compound & space group & functional & calculated band gap [eV] \\
\hline
Rb2AcYS4 & P2/m & DD-RSH-CAM & 4.29 \\